Formula	Symmetry	Method	Result
SnZrSe2Te2	Cm, monoclinic	r2SCAN+D3(BJ)	unit cell volume (12 atoms) 354.6 Å³; volume per atom 29.55 Å³
RbAuS	Cmcm, orthorhombic	DFT-PBEsol	unit cell volume 352.6 Å³; number of atoms in the cell 12
Ca4NiPt	C2/c, monoclinic	DFT-r2SCAN	unit cell volume (24 atoms) 648.2 Å³
Ga3SeS2	P-1	r2SCAN+D3(BJ)	unit cell volume 271.7 Å³; number of formula units Z 2